{"compound": "CsCu(SO4)2", "space_group": "P-1", "method": "r²SCAN", "electrons per atom (filled shells, Cs 5p)": 6.0, "band centre from the valence band top (filled shells, Cs 5p) [eV]": -5.41, "electrons per atom (filled shells, Cu 3d)": 9.1, "band centre from the valence band top (filled shells, Cu 3d) [eV]": -2.33, "electrons per atom (filled shells, S 3p)": 1.2, "band centre from the valence band top (filled shells, S 3p) [eV]": -5.92}
{"compound": "CaSc2Au4Al", "space_group": "R-3m", "method": "r²SCAN", "electrons per atom (filled shells, Sc 3d)": 2.0, "band centre from the Fermi level (filled shells, Sc 3d) [eV]": -2.42, "electrons per atom (filled shells, Au 5d)": 9.6, "band centre from the Fermi level (filled shells, Au 5d) [eV]": -5.20, "electrons per atom (filled shells, Al 3p)": 2.7, "band centre from the Fermi level (filled shells, Al 3p) [eV]": -3.64}